formula  functional  interfacial energy σ [J/m2]
Hf₂Cu/AlGaSb₂(001) metal-semiconductor junction  r2SCAN  0.06
Nb₃Ga₂/diamond(001) metal-semiconductor junction  r2SCAN  4.41
Lu on CdSe(10-10)  r2SCAN  -2.72
IrO2 on GaP(001)  r2SCAN  -1.68
PdCu/AlP(110) metal-semiconductor junction  r2SCAN  0.15
ScCu₂Ga/Ga₂AsSb(001) metal-semiconductor junction  r2SCAN  0.04
Au3In on 6H-SiC(0001)  r2SCAN  1.47
V₃Si/Si(111) metal-semiconductor junction, with segregated Ag  r2SCAN  0.86
YIn on diamond(110)  r2SCAN  3.31
Nb₆C₅/GaN(0001) metal-semiconductor junction  r2SCAN  0.12
PdCoO₂/InGaP₂(001) metal-semiconductor junction  r2SCAN  -1.65
LaZn/AlGaN₂(0001̄) metal-semiconductor junction  r2SCAN  -0.06